| Formula | Space group | System | Theory | Remark | Result |
|---|---|---|---|---|---|
| BFeTa | No. 189 | - | r2SCAN | - | V/N 11.0 Å^3/atom |
| C12H28O4P2PtS4 | No. 2 | - | r2SCAN+rVV10 | - | shear modulus 4.2 GPa; Young modulus 11.1 GPa; Poisson ratio 0.31; theoretical density 1.96 g/cc; bulk modulus B 9.1 GPa; universal anisotropy 3.0 |
| As3Ga5S3 | No. 25 | holes | HSE06+SOC | - | Seebeck coefficient S at T = 900 K and doping concentration 1e+18 cm⁻³ 541 μV K⁻¹; Seebeck coefficient S at T = 900 K and doping concentration 1e+19 cm⁻³ 343 μV K⁻¹; Seebeck coefficient S at T = 900 K and doping concentration 1e+20 cm⁻³ 152 μV K⁻¹; Seebeck coefficient S at T = 900 K and doping concentration 1e+21 cm⁻³ 44 μV K⁻¹ |
| GdTl | P4/mmm | (100) surface, ending in Tl over Gd | r2SCAN | - | electron work function 4.23 eV |
| Cd3Cr8GeS16 | No. 115 | - | r2SCAN | - | shear modulus 24 GPa; Young modulus 65 GPa |
| Nb4Zn | C2/m | - | r2SCAN | - | electronic DOS at the Fermi energy 0.96 per eV per atom |
| Ba7SrTi8O24 | I4mm | - | r2SCAN shifted to the HSE06 gap | - | n∞ 2.23; electronic dielectric constant 4.96; optical constant n at 589 nm 2.31; long-wavelength refractive-index anisotropy 0.047; birefringence Δn at 589 nm 0.069; constringence 20 |
| hexagonal Mg(10-10) grown on zircon-type YVO4(110) | - | - | r2SCAN+rVV10 | this method failed a lab check: work of separation | work of separation 0.998 J m-2 |
| WO(AsO4) | C2/c | - | r2SCAN+U | Some of its fitted couplings may be false, so none of these values can be relied on | Weiss constant θ -5.4 K |
| N2WZn | No. 194 | Ce substitutional on Zn (Ce_Zn) | r2SCAN with HSE06 band edges | further charges may be stable | N_unpaired (q = +2) 0.00; N_unpaired (q = +1) 1 |
| ClDyO | No. 129 | - | r2SCAN | - | V/N 16.7 Å^3/atom |
| BeSe2Zn | No. 31 | (100) slab, 9.5 Å slab | r2SCAN+rVV10 | - | E_vac − E_VBM 6.13 eV |
| AgAlS2 | P3m1 | -3% biaxial strain in the (0001) plane | r2SCAN | - | ΔE vs. the undeformed cell 18.14 meV/atom; mean in-plane normal stress in the tension-positive convention -5.565 GPa |
| Al3AsGaP2Sb | No. 25 | - | PBEsol | - | G_Hill 39.63 GPa; Young's modulus (Voigt–Reuss–Hill average) 100.4 GPa; frequency of the highest optical mode at Γ in the computed cell 403.3 1/cm; mixing energy relative to Ga4P2AsSb and Al4P2AsSb in the Pmm2 structure 11.55 meV/atom; ν (Hill average) 0.267; empirically estimated Vickers hardness 5.984 GPa |
| cubic ZnSe(100) grown on orthorhombic BaZnOS(010) | - | - | r2SCAN+rVV10 | - | work of separation 0.55 J m-2; minimum atom–atom distance between film and substrate 2.36 Å; interface dipole 0.81 eV |
| Mg9Pt2Sr | No. 141 | - | r2SCAN | - | Fermi-level density of states g(EF) in the presence of SOC 0.60 per eV per atom |